Calculated properties

Q: What does PBE give for MgZnSiGeO6 (space group R3)?
A: The cell volume (hexagonal axes) is 290.3 Å³ and the number of formula units Z is 3.

Task: estimate the PBE result for CsCl-type TiCo (remark: doubtful).
Answer: unit cell volume 26.49 Å³ and number of atoms in the cell 2

Q: What does r2SCAN give for Ca6SnPbO2 (space group Fm-3m)?
A: The unit cell volume (40 atoms) is 907.8 Å³.

Task: estimate the r2SCAN result for Hf5Fe4Au (space group P4/mmm).
Answer: unit cell volume 160.5 Å³ and number of formula units Z 1

Q: What does PBE give for anticotunnite Rb2S?
A: The unit-cell volume is 448.1 Å³ and the number of formula units Z is 4.

Q: What does r2SCAN give for La2RhPd (space group Amm2)?
A: The cell volume V (8 atoms) is 196.2 Å³.

Q: What does r2SCAN give for Sr2CuSiH2 (space group R3m)?
A: The volume of the conventional unit cell (hexagonal axes, Z = 3) is 352.1 Å³ and the volume per atom is 19.56 Å³.

Q: What does r2SCAN give for Ba2Bi2OSe4 (space group C2/m)?
A: The unit cell volume (36 atoms) is 1120 Å³.

Q: What does r2SCAN give for AgCuZnSiTe4 (space group I-4)?
A: The unit cell volume (Z = 2) is 451.4 Å³ and the volume per atom is 28.21 Å³.

Q: What does PBE+D4 give for BiSbSeTe2 (space group C2/m)?
A: The cell volume V (Z = 4) is 621.8 Å³.

Q: What does rev-vdW-DF2 give for ordered Hf0.5Zr0.5O2 (space group C2/c)?
A: The cell volume V is 533.1 Å³, the number of atoms in the cell is 48 and the volume per atom is 11.11 Å³.

Task: estimate the r2SCAN+rVV10 result for ordered W0.25Mo0.75Te0.5S1.5 (space group P-6m2).
Answer: unit cell volume (12 atoms) 236.9 Å³